Simulation summary

GaRuLa [P4/nmm] by r2SCAN meta-GGA => bulk resistivity times mean free path along the axis where the product is largest 40.1 ×10⁻¹⁶ Ω m²
Cu2LaBaSi2 [P-3m1] by r2SCAN meta-GGA => bulk resistivity times mean free path along the axis where the product is largest 260 ×10⁻¹⁶ Ω m²
AuNiV2 [P4/mmm] by r2SCAN meta-GGA => bulk resistivity times mean free path along the axis where the product is largest 13.6 ×10⁻¹⁶ Ω m²
Co2NbTi5Zr2 [P4/mbm] by r2SCAN meta-GGA => bulk resistivity times mean free path along the axis where the product is largest 28.1 ×10⁻¹⁶ Ω m²
Ba2Mg4AgSn3 [P-4m2] by r2SCAN meta-GGA => bulk resistivity times mean free path along the axis where the product is largest 78.8 ×10⁻¹⁶ Ω m²
AlV3Hf2 [R-3m] by r2SCAN meta-GGA => bulk resistivity times mean free path along the axis where the product is largest 25.9 ×10⁻¹⁶ Ω m²
Ni6FeTi [P4/mmm] by r2SCAN meta-GGA => bulk resistivity times mean free path along the axis where the product is largest 17.6 ×10⁻¹⁶ Ω m², transport spin polarization 16 %
LaCa2BaTe4 [P2/m] by r2SCAN+rVV10 => bulk resistivity times mean free path along the axis where the product is largest 41.5 ×10⁻¹⁶ Ω m²
Y3CAs [Cmcm] by r2SCAN meta-GGA => bulk resistivity times mean free path along the axis where the product is largest 134 ×10⁻¹⁶ Ω m²
AuCuCoLa2 [Cmcm] by r2SCAN meta-GGA => bulk resistivity times mean free path along the axis where the product is largest 25.8 ×10⁻¹⁶ Ω m², transport spin polarization 15 %
La8Sb5Se [I-4] by r2SCAN+rVV10 => bulk resistivity times mean free path along the axis where the product is largest 31.9 ×10⁻¹⁶ Ω m²
AgSc2Si2 [P4/mbm] by r2SCAN meta-GGA => bulk resistivity times mean free path along the axis where the product is largest 17.3 ×10⁻¹⁶ Ω m²